Simulation summary

| formula | symmetry | method | remark | result |
|---|---|---|---|---|
| CoTi4(PO4)6 | R-3 | HSE06 hybrid DFT | - | computed least direct gap 4.33 eV |
| Er2CI2 | P-3m1 | HSE06 hybrid DFT | 4f levels left out | computed least direct gap 1.62 eV; computed band gap with spin-orbit coupling 0.78 eV; computed least direct gap with spin-orbit coupling 1.56 eV |